Computed values

Sr$_2$Au$_6$Zn$_3$ (R-3c) | DFT (r2SCAN) | magnetization M: 0.00 Bohr magnetons per atom